First-principles data

According to HSE06 hybrid DFT, B3PS2 in R3m has a cell volume V (hexagonal axes, 18 atoms) of 254.3 Å³. At the r2SCAN meta-GGA level, WIrPt in Pnma, orthorhombic shows a unit cell volume (Z = 4) of 179.3 Å³. At the GGA-PBEsol level, Sc4PdZnGa2 in R-3m shows a cell volume (hexagonal axes, Z = 3) of 431.3 Å³ and a volume per atom of 17.97 Å³. At the r2SCAN meta-GGA level, Ni$_{2}$CoGe in P4/mmm, tetragonal shows a unit cell volume (4 atoms) of 45.08 Å³ and a volume per atom of 11.27 Å³. At the r2SCAN meta-GGA level, CaRuAl$_{11}$ in C2/m, monoclinic shows a conventional cell volume (26 atoms) of 436.8 Å³. At the GGA-PBE level, Zr$_{2}$CH in Fd$\bar{3}$m, cubic shows a conventional cell volume of 816.6 Å³, a number of formula units Z of 16 and a volume per atom of 12.76 Å³. At the SCAN+rVV10 level, BiIn$_{2}$SbTe$_{6}$ in Pm, monoclinic shows a unit cell volume (10 atoms) of 324.0 Å³. At the PET-MAD-S 1.6 (machine-learned potential) level, AgInTe2 in P-4m2 shows a unit cell volume (Z = 1) of 135.9 Å³. According to CAM-B3LYP, ordered In$_{0.25}$Ga$_{0.5}$Al$_{0.25}$Sb in P$\bar{4}$2m, tetragonal has a conventional cell volume (8 atoms) of 242.7 Å³. At the r2SCAN+U level, La$_{4}$V$_{3}$SiO$_{16}$ in P1, triclinic shows a conventional cell volume (Z = 1) of 331.7 Å³. According to GGA-PBEsol, rock salt NiH has a volume of the conventional unit cell (8 atoms) of 49.45 Å³. According to PET-OMat-S (machine-learned potential), Ga$_{4}$BiAs$_{2}$Sb in Pmm2, orthorhombic has a unit cell volume of 221.5 Å³ and a number of atoms in the cell of 8. At the SevenNet-0 (machine-learned potential) level, LuPd5Al2 in I4/mmm shows a cell volume (16 atoms) of 253.4 Å³ and a volume per atom of 15.84 Å³. At the r2SCAN meta-GGA level, Ti$_{4}$VOs$_{2}$Cu in P4/mmm, tetragonal shows a conventional cell volume (8 atoms) of 117.8 Å³. According to r2SCAN meta-GGA, Cu$_{2}$CdSiSe$_{2}$S$_{2}$ in C2, monoclinic has a cell volume V of 330.6 Å³ and a number of formula units Z of 2. At the r2SCAN+U level, NaFeGeO$_{4}$ in Pc, monoclinic shows a cell volume V of 211.1 Å³ and a number of formula units Z of 2. According to GGA-PBEsol, AgSbO$_{3}$ in P4/mbm, tetragonal has a cell volume of 119.9 Å³ and a number of formula units Z of 2. According to GGA-PBEsol, La$_{2}$ZnTiO$_{6}$ in R$\bar{3}$, rhombohedral has a unit cell volume (hexagonal axes) of 362.4 Å³, a number of atoms in the cell of 30 and a volume per atom of 12.08 Å³. According to MACE-MPA-0 (machine-learned potential), Mg$_{6}$NiPtPd$_{4}$ in I4/mmm, tetragonal (remark: doubtful: it relaxed to a cell whose proportions differ from the given one's by over 8%) has a conventional cell volume (24 atoms) of 377.6 Å³. According to GGA-PBEsol, ordered SnZnSe$_{0.5}$Te$_{1.5}$ in R$\bar{3}$m, rhombohedral has a unit cell volume (hexagonal axes) of 608.9 Å³ and a number of atoms in the cell of 24. According to r2SCAN+rVV10, Li$_{2}$CdSiTe$_{4}$ in I$\bar{4}$2m, tetragonal has a unit cell volume (16 atoms) of 479.4 Å³. At the PET-MAD-S 1.6 (machine-learned potential) level, Ga$_{2}$AlN$_{2}$P in P3m1, trigonal shows a volume of the conventional unit cell (12 atoms) of 163.7 Å³. At the rVV10 level, tetragonal PbO shows a conventional cell volume of 83.34 Å³ and a number of atoms in the cell of 4. At the r2SCAN meta-GGA level, Ca$_{7}$Sn$_{3}$N$_{2}$ in Cmmm, orthorhombic shows a unit cell volume (Z = 2) of 577.0 Å³. According to r2SCAN meta-GGA, Sc2Au3 in I4/mmm has a unit cell volume of 187.8 Å³ and a number of formula units Z of 2. At the GGA-PBEsol level, Sc$_{3}$P$_{2}$Bi in P6$_{3}$/mmc, hexagonal shows a volume of the unit cell of 245.2 Å³ and a number of formula units Z of 2. At the r2SCAN meta-GGA level, Cu$_{5}$GeP in P4/mmm, tetragonal shows a cell volume V of 90.09 Å³, a number of formula units Z of 1 and a volume per atom of 12.87 Å³. According to PET-OMAD-S (machine-learned potential), SrAg$_{4}$Au in P$\bar{6}$m2, hexagonal has a unit cell volume (Z = 1) of 124.4 Å³. At the r2SCAN meta-GGA level, BaRhPdGe$_{2}$ in I$\bar{4}$m2, tetragonal shows a volume of the conventional unit cell (10 atoms) of 220.1 Å³. At the PET-MAD-S 1.6 (machine-learned potential) level, Ba$_{4}$Cu$_{2}$AsP in P2/m, monoclinic shows a unit cell volume of 290.4 Å³ and a number of formula units Z of 1. At the r2SCAN+D4 level, Sb(NH3)Cl7 in P1 shows a unit cell volume of 256.3 Å³ and a number of formula units Z of 1. According to PET-OMat-S (machine-learned potential), ordered YSc$_{1.5}$In$_{0.5}$N$_{3}$ in Cm, monoclinic has a unit-cell volume of 308.7 Å³ and a number of atoms in the cell of 24.